At the DFT (LDA) level, Ba3SiS [Imma, No. 74] shows a cell volume (20 atoms) of 755.3 Å³.

According to DFT (r2SCAN), PtIr2O6 [Pmn21] has a cell volume of 383.8 Å³, a number of formula units Z of 4 and a volume per atom of 10.66 Å³.

According to vdW-DF3-opt2, Sr2NH [Fd-3m, No. 227] has a cell volume of 1233 Å³ and a number of atoms in the cell of 64.

At the DFT-PBE level, YRe2SiB [Cmcm, No. 63] shows a cell volume (20 atoms) of 322.7 Å³ and a volume per atom of 16.13 Å³.

According to DFT (LDA), Nb2Fe2SbAs [P-4m2, No. 115] has a cell volume of 94.05 Å³ and a number of atoms in the cell of 6.

According to SevenNet-l3i5 (machine-learned potential), CrFeS2 [P-3m1, No. 164] has a cell volume of 50.29 Å³ and a number of atoms in the cell of 4.

At the hybrid DFT (HSE06) level, Cs4RbKP2 [P-6m2, No. 187] shows a cell volume (8 atoms) of 347.0 Å³.

According to DFT-PBEsol, Hf2ZnN [R-3m, No. 166] has a cell volume (hexagonal axes) of 181.5 Å³ and a number of formula units Z of 3.

At the DFT (r2SCAN) level, MgIn2Ga9 [P4/mmm, No. 123] shows a cell volume (12 atoms) of 237.7 Å³.

At the DFT-PBEsol level, PbFeO(BO3) [Pnma, No. 62] shows a cell volume of 338.8 Å³ and a number of atoms in the cell of 28.

According to PET-OMat-S (machine-learned potential), Cu3Ge [Pm-3m] has a cell volume (Z = 1) of 51.15 Å³.

At the rMS-RPBEl level, RbZnAs [P63/mmc] shows a cell volume of 179.1 Å³ and a number of atoms in the cell of 6.